Calculated properties

When InP is calculated with PBEsol, with HSE06's band energies, the ambipolar charge-carrier mobility (μ_amb) is 420 cm² V⁻¹ s⁻¹.